Simulation summary

r2SCAN meta-GGA predicts that Y4TiIr5 [P4/mmm] has an interband ε_2 at 3 eV of 12 and an interband ε_2 at 5 eV of 11.